La₂CoGaBi in P4/mmm, No. 123
functional: r²SCAN+rVV10
La 5d partial density of states at the Fermi level per eV per La atom: 0.51
La 4f partial density of states at the Fermi level per eV per La atom: 0.061
Co 3d partial density of states at the Fermi level per eV per Co atom: 0.27
Ga 4s partial density of states at the Fermi level per eV per Ga atom: 0.010
Ga 4p partial density of states at the Fermi level per eV per Ga atom: 0.36
Bi 6s partial density of states at the Fermi level per eV per Bi atom: 0.010

Rb₃CeBi₂Te₆ in C2/m, No. 12
functional: r²SCAN+rVV10
magnitude of ms(Ce) with SOC: 1.04 μB